At the r2SCAN level, CoSiV (space group P63mc, #186) shows a unit-cell volume (6 atoms) of 72.78 Å³.
According to PET-MAD-S 1.6 (machine-learned potential), AlBGaInSb4 (space group Pm, #6) has a cell volume V (8 atoms) of 218.5 Å³.
At the r2SCAN level, Ni3Sc (space group P41212, #92) shows a unit-cell volume of 613.0 Å³ and a number of atoms in the cell of 48.
According to r2SCAN, CrCm6Ge2S14 (space group P1, #1) has a unit cell volume of 505.1 Å³ and a number of atoms in the cell of 23.
According to r2SCAN, GeRuSm (space group P4/nmm, #129) has a volume of the unit cell of 123.5 Å³ and a number of atoms in the cell of 6.
According to PBEsol, Ge2Sn (space group C2/m, #12) has a unit cell volume of 318.8 Å³, a number of atoms in the cell of 12 and a volume per atom of 26.56 Å³.
At the r2SCANh level, Ga5AlN4P2 (space group R3) shows a conventional cell volume (hexagonal axes, 36 atoms) of 497.4 Å³.
According to MACE-MPA-0+D3(BJ) (machine-learned potential), O5Ta2 (space group Pbam, #55) (remark: doubtful: it relaxed to a cell whose proportions differ from the given one's by over 8%) has a volume of the unit cell (Z = 2) of 231.8 Å³.
At the r2SCAN level, TiSnSb (space group Fddd) shows a unit-cell volume of 1047 Å³ and a number of atoms in the cell of 48.
According to PBE+U, CCd8Eu6Mg15 (space group Fm-3m, #225) has a volume of the unit cell (Z = 4) of 3074 Å³ and a volume per atom of 25.62 Å³.
At the r2SCAN+U level, Ca2CoCu5O8 (space group P-4m2, #115) shows a unit cell volume of 173.1 Å³ and a number of formula units Z of 1.
At the PBE+D3(BJ) level, SiSe2 (space group Pa-3) shows a conventional cell volume (Z = 4) of 229.1 Å³.
At the PET-OMat-S+D3(BJ) (machine-learned potential) level, Al2N5Sc3 (space group R-3m, #166) shows a unit-cell volume (hexagonal axes) of 300.8 Å³ and a number of formula units Z of 3.
At the r2SCAN level, O6Sn2Zr (space group P-31m, #162) shows a unit cell volume (Z = 1) of 110.0 Å³ and a volume per atom of 12.22 Å³.
According to r2SCAN, Ru2V3W (space group Cmmm, #65) has a unit cell volume (24 atoms) of 328.6 Å³.
At the HSE06 level, CaTe (space group F-43m, #216) shows a unit-cell volume (8 atoms) of 357.0 Å³ and a volume per atom of 44.62 Å³.